DFT results

At the r2SCAN meta-GGA level, F2O4Pb2S (C2/c) shows a maximum phonon frequency of 1179 cm⁻¹, a frequency of the uppermost LO branch as q → 0 of 1179 cm⁻¹, an average phonon frequency of 347 cm⁻¹, a TD derived from the average phonon frequency of 666 K, a widest gap in the phonon density of states of 339 cm⁻¹ and a phonon zero-point energy EZP of 64.6 meV atom⁻¹.
At the r2SCAN meta-GGA level, HfAuZn (P63/mmc) shows an electric field gradient Vzz at Zn of 0.63 ×10²¹ V/m², a Zn quadrupolar asymmetry parameter ηQ of 0.11, a Zn quadrupolar coupling constant CQ (absolute value) of 1.84 MHz and a highest NQR transition frequency for Zn of 0.552 MHz.
According to r2SCAN meta-GGA, LiCd2GaO4 (I-4) has a nearest-neighbour bond length d(Ga–O) of 1.86 Å, a nearest-neighbour bond length d(Li–O) of 1.99 Å and a nearest-neighbour bond length d(Cd–O) of 2.19 Å.
According to r2SCAN meta-GGA, CoRu3As8 (P2/m) has a ρλ figure of merit along the worst transport axis of 531 ×10⁻¹⁶ Ω m².
According to HSE06 hybrid DFT, a (001)-oriented surface of HoK3O8P2 (P21/m) (outermost layer O, subsurface K, from the bulk band edges) (remark: 4f levels left out) has a CBM depth below vacuum of -1.57 eV.
At the r²SCAN+rVV10 level, Bi2Y5Zn (Pnma) shows a computed bandgap of 0.00 eV.
At the r²SCAN+U level, AmBaCu3O7Sr (Pmm2) shows a modulus of the Am atomic spin moment with SO coupling of 4.85 Bohr magnetons.
At the r2SCAN meta-GGA level, BaIrLa2O8 (P2/m) (at T = 300 K) shows a 3rd-order/2nd-order force ratio in percent for thermal displacements with classical statistics of 16, a percentage contribution of four-phonon processes to the scattering of heat-carrying phonons of 10 and a tunnelling contribution as a percentage of thermal conductivity of 8.
According to HSE06 with spin–orbit coupling, n-type carriers in O7Y2Zr2 pyrochlore has a (S²σ/τ)_max at T = 300 K of 3.4 ×10¹⁰ W/(m K² s), a (S²σ/τ)_max at T = 600 K of 8.8 ×10¹⁰ W/(m K² s) and a (S²σ/τ)_max at T = 900 K of 15 ×10¹⁰ W/(m K² s).
At the r2SCAN meta-GGA level, Na4MgH6 (Cc) shows a formation energy of -0.23 eV/atom.
According to r2SCAN meta-GGA, AlGa2GeSr (Imm2) has a CIELAB lightness of 83, a redness (a*) of -1, a b* (CIELAB color) of 0.00 and a C* of 1.
According to SevenNet-l3i5 (machine-learned potential), ScAl6BAs8 (P3m1) has a shear modulus (VRH average) of 23.12 GPa, a Young's modulus E in the Hill approximation of 62.15 GPa, a c11 of 95.93 GPa, a c12 of 52.57 GPa, a c13 of 42.72 GPa and a c33 of 134.5 GPa.
At the r²SCAN and r²SCAN+rVV10 level, Ag3TaS4 (P-43m) (remark: signs depend on the cell's orientation) shows a r41^el of 0.55 pm/V.
According to r²SCAN+rVV10, a-Si0.23C0.29N0.25H0.23 (mass density 2.001 g cm⁻³) (remark: a learned potential made the glass) has a harmonic phonon specific heat at 500 K of 1.22 J g⁻¹ K⁻¹ and a harmonic phonon specific heat at 600 K of 1.33 J g⁻¹ K⁻¹.
According to r²SCAN+rVV10, F12MgSb2 (C2) has a computed bandgap of 5.38 eV.
According to r²SCAN+rVV10, Se3SrY2 (P-3m1) has an absorption cross section per unit volume of a small sphere in water from 400 to 700 nm of 33 μm²/μm³ and an absorption cross section per unit volume of a small sphere in water from 700 to 1350 nm of 14 μm²/μm³.